DFT results

| Formula | Space group | Theory | Result |
|---|---|---|---|
| TiV5Pd2 | P-4m2 | DFT-r2SCAN | ΔHf -0.19 eV per atom |
| scandium platinum antimonide (ScPt5Sb) | P4/mmm | rMS-RPBEl | DOS near EF (about ±0.2 eV) 0.169 states/eV per atom |